Simulation summary

Zr₂ON₂ in P1, No. 1, oxygen monovacancy, site 1a at 0.52 0.06 0.84; r2SCAN with HSE06 band edges (remark: further charges may be stable); unpaired electrons (charge +2) 0.00; unpaired electrons (charge +1) 1; unpaired electrons (charge 0) 0.00
2H-SiC in P63mc, +1.2% uniaxial strain along [1-100]; SevenNet-l3i5 (machine-learned potential); energy relative to the unstrained cell 1.526 meV/atom; uniaxial stress, positive in tension 3.898 GPa
intermetallic TiRhPtAu(100) in I4̄m2, No. 119, 5.9 Å film; DFT-HSE06; work function 4.66 eV
SrLa₂GaN (strontium lanthanum gallium nitride) in P4/mmm, No. 123; r2SCAN+rVV10; states at the Fermi level 0.53 per eV per atom
Sr2BN2F in Pnma; DFT-r2SCAN; bulk modulus 73 GPa
cubic double perovskite Rb₂KBiF₆; r2SCAN shifted to the HSE06 gap; refractive index at long wavelengths 1.50; electronic permittivity 2.25; refractive index at 589 nm 1.52; Abbe number 46; onset of direct absorption at 1 per μm 6.21 eV; computed onset above band gap 0.07 eV
BaCoF₄ (barium cobalt fluoride) in Cc, No. 9; PBEsol+U; strongest infrared line 217 cm-1; strongest infrared line's intensity 162 km/mol; total infrared intensity 1392 km/mol; highest polar longitudinal frequency 490 cm-1
Gd₃ScO (gadolinium scandium oxide) in Pm3̄m, No. 221, (111) facet, a half layer of O termination above Gd₃Sc; DFT-r2SCAN; moment within spheres of topmost atoms (Sc) 0.24 μB
cesium dichloroiodate (CsICl₂) in R3̄m, No. 166, at 300 K; r2SCAN+rVV10; frequency below which heat is carried in 100 nm grains (50%) 39 cm-1; frequency below which heat is carried in 100 nm grains (90%) 243 cm-1
Ba₂Ag₂SeTeF₂ in P4mm, No. 99, -1.5% biaxial strain in the (100) plane; DFT-r2SCAN; computed band gap 1.78 eV
Zr₄TaB₂ (zirconium tantalum boride) in Pm, No. 6; DFT-r2SCAN; density 7.93 g/cm³; energy above competing phases 32 meV/atom; cohesive energy 6.61 eV/atom; states at Fermi level 0.48 per eV per atom
Y₂Rh₅As₂ (yttrium rhodium arsenide) in P4/mmm, No. 123; DFT-r2SCAN; unscreened plasma energy of free electrons 3.32 eV; least unscreened plasma energy over polarisations 3.06 eV; lowest plasmon 13.02 eV; plasmonic quality −ε1/ε2 at 633 nm 0.48; sunlight absorbed by an opaque piece 39 %; daylight through a 10 nm film 25 %
intermetallic Sc₂MgNi₂ in P4/mbm, No. 127; DFT-r2SCAN (remark: metallic, and in good metals electrons carry most of the heat); bulk over shear modulus 3.57; longitudinal sound speed 5.24 km/s; transverse sound speed 2.37 km/s; mean sound speed 2.67 km/s; Debye temperature 309 K; minimum lattice thermal conductivity 0.84 W/(m K)
RbAgAlF₆ (rubidium silver aluminum fluoride) in C2, No. 5; DFT-HSE06; volume 17.4 Å³ per atom
KTaO3 in Pm-3m, started as Pm-3m; DFT (LDA); Poisson's ratio (Hill average) 0.245; longitudinal speed of sound in a polycrystal 7.453 km/s; transverse speed of sound in a polycrystal 4.329 km/s; elastic Debye temperature 618.2 K [experiment: Poisson's ratio 0.27, Debye temperature 311 K (single crystal)]
LiAgRuBr6 in P-31c; DFT-HSE06; computed least direct gap 0.96 eV
TiSn3O8 in Cmmm; DFT-r2SCAN; volume 11.7 Å³ per atom
barium diazide (BaN₆) in Fddd, No. 70; DFT-PBEsol; mean electron effective mass 0.80 electron masses
SrW₀.₁Mo₀.₉O₄ in I4₁/a, No. 88, random-alloy phase; DFT-HSE06; computed band gap with spin-orbit coupling 5.26 eV; computed gap bowing 0.64 eV
intermetallic CaY₂In₂ in P4/mbm, No. 127; DFT-r2SCAN; elastic constant (C11) 90.6 GPa; elastic constant (C12) 25.3 GPa; elastic constant (C13) 44.8 GPa; elastic constant (C33) 59.0 GPa; elastic constant (C44) 42.5 GPa; elastic constant (C66) 43.6 GPa
Hf₂N₂Se in P6₃/mmc, No. 194, hydrogen interstitial defect, in the growth that favours it most; r2SCAN with HSE06 band edges; formation energy with Fermi level in mid gap 1.42 eV
intermetallic NbRu₄Al₃ in Pmmm, No. 47; DFT-r2SCAN; elastic constant (C11) 402 GPa; elastic constant (C12) 143 GPa; elastic constant (C13) 143 GPa; elastic constant (C22) 371 GPa; elastic constant (C23) 168 GPa; elastic constant (C33) 377 GPa
wurtzite AlN in P63mc, Y on Al's site next to Y on Al's site; PBE0; binding energy (positive if they attract) (Y_Al(0) + Y_Al(+1) → Y_Al–Y_Al(+1)) -0.08 eV; binding energy (positive if they attract) (Y_Al(0) + Y_Al(0) → Y_Al–Y_Al(0)) -0.14 eV
AgCuHgSiS₄(112) in I4̄, No. 82, a half layer of S termination above S and AgCuHgSi, from the bulk band edges; DFT-r2SCAN; surface ionization energy 5.94 eV
NbCr₂P (niobium chromium phosphide) in Cmcm, No. 63; DFT-r2SCAN; permittivity at 633 nm (ε1) 4.5; permittivity at 633 nm (ε2) 25
KYRuH₆ (potassium yttrium ruthenium hydride) in F4̄3m, No. 216, neutral oxygen interstitial defect, 36-atom cell; mBJ; computed widest gap near the Fermi level 2.738 eV; computed gap between filled and empty levels 2.738 eV
Na₂Zn₂O₃ (sodium zinc oxide) in P4₃2₁2, No. 96, at 300 K; DFT-r2SCAN; lattice thermal conductivity (a) 3.7 W/(m K); lattice thermal conductivity (b) 3.7 W/(m K); lattice thermal conductivity (c) 3.6 W/(m K)
Sr₃Ti₂VN₆ (strontium titanium vanadium nitride) in P4/nmm, No. 129; DFT-r2SCAN; formation energy -1.49 eV per atom
Sr3Au2Sn3Pb in P-1, P1 order with 0% unlike pairs; PET-OMAD-S (machine-learned potential); volume 28.2 Å³ per atom
intermetallic Sc₅RhAu₄ in P4/mmm, No. 123; DFT-r2SCAN; states at the Fermi level 0.60 per eV per atom
KInO₂ (potassium indium oxide) in P6₃/mmc, No. 194; DFT-PBEsol; lowest optical phonon at the zone centre (negative if imaginary) 53.01 cm⁻¹; mean lattice thermal conductivity at 300 K 8.943 W/(m K); lattice thermal conductivity across the c axis at 300 K 10.91 W/(m K); mean lattice thermal conductivity at 300 K with a single isotope of each element 9.006 W/(m K); mean electronic relative permittivity 3.930; long-wavelength refractive index (mean over directions) 1.982
Y4NiPd3 in Pm; DFT-r2SCAN; field gradient Vzz (Ni) -3.31 ×10²¹ V/m²; field gradient's asymmetry (Ni) 0.47; quadrupole coupling size (Ni) 13.0 MHz; highest NQR line (Ni) 6.72 MHz